Simulation summary

[PET-OMat-S (machine-learned potential)] B2 AuCd: cell volume V (Z = 1) = 39.00 Å³
[PBEsol] As3 Mn4 P1 (space group Pm): cell volume V (8 atoms) = 104.2 Å³
[r²SCAN] Fe2 H2 O1 S2 Sr2 (space group I4/mmm): cell volume V = 287.1 Å³, number of formula units Z = 2
[r²SCAN] Eu1 F6 Sc1 (space group Fm-3m): cell volume V = 613.8 Å³, number of atoms in the cell = 32